{"formula": "MgZnS2", "sg": "Pnma", "case": "(001) surface, 13.7 Å film", "xc": "PBEsol+D3(BJ)", "surface EA [eV]": 3.60}
{"formula": "orthorhombic O5 Si1 Zn2", "sg": "Imm2", "case": "(100) face, outermost layer 2 Zn, subsurface 2 O, from the bulk band edges", "xc": "HSE06", "surface EA [eV]": 3.44}
{"formula": "α-Y2Si2O7", "case": "(010) face, outermost layer O (out of 3 O), subsurface O, 2 O (out of 3 O) and Si, from the bulk band edges", "xc": "HSE06", "surface EA [eV]": 1.85}
{"formula": "monoclinic Au1 Cu1 F6", "sg": "P21/c", "case": "(010) face, 5.5-Å-thick slab", "xc": "HISS", "surface EA [eV]": 8.68}
{"formula": "wurtzite-stannite Cu2HgSiSe4", "case": "(010) face, outermost layer 2 Se, subsurface 2 Cu, from the bulk band edges", "xc": "HSE06", "surface EA [eV]": 4.47}
{"formula": "Ba5V5O14", "sg": "P-3m1", "case": "(10-10) surface, ending in O (out of Ba2VO2) over Ba2VO2 and O, from the bulk band edges", "xc": "r2SCAN", "surface EA [eV]": 2.66}
{"formula": "Al1 Na1 P2 Se6", "case": "substitutional arsenic on the phosphorus site (As_P) in a sheet, 12.5% As substitution", "xc": "r2SCAN+rVV10", "EA [eV]": 4.01}
{"formula": "monoclinic Cd1 Ge2 O6 Sn1", "sg": "C2/c", "case": "(010) face, 10.0-Å-thick slab", "xc": "HSE12s", "surface EA [eV]": 3.53}